[r2SCAN+rVV10] Fm-3m VH2(111) on Pnnm NiSb2(010): work of separation = 1.04 J/m2, shortest interatomic distance across the interface = 2.14 Å, ΔΦ (VH2 relative to NiSb2) = -0.14 eV
[r²SCAN] orthorhombic ZrGeO4 (space group Cmmm, No. 65): density = 5.657 g/cc, mean distance to the closest neighbouring atom = 1.938 Å, lattice parameter a = 6.529 Å, cell parameter along the b axis = 6.682 Å, lattice constant c = 3.066 Å, ⟨d⟩ from the Ge site to its 6 NNs = 1.934 Å
[r2SCAN+rVV10 shifted to the HSE06 gap] trigonal C8H2I3NO4Pb (space group P3_1, No. 144): static index of refraction (electronic only) = 2.05, electronic contribution to the dielectric constant = 4.21, 589 nm refractive index = 2.13, long-wavelength birefringence = 0.309, birefringence (λ = 589 nm) = 0.361, Abbe value = 18
[r2SCAN with HSE06 band edges] orthorhombic LaMg2NbN4 (space group Pmn2_1, No. 31), La vacancy defect (VLa) (remark: further charges may be stable): number of unpaired electrons (q = -1) = 0.00, number of unpaired electrons (q = -2) = 1, number of unpaired electrons (q = -3) = 0.00